Computed values

GGA-PBEsol run on Ca2Pd3As (R-3m, #166) finished: volume of the unit cell (hexagonal axes) = 329.8 Å³, number of atoms in the cell = 18